Calculated properties

[PBEsol+DMFT] TiNb2V [F-43m]: maximum PM-phase persistent d-shell moment = 0.930 μ_B, largest instantaneous d-shell magnetic moment = 2.122 μ_B, m*/m_band = 1.443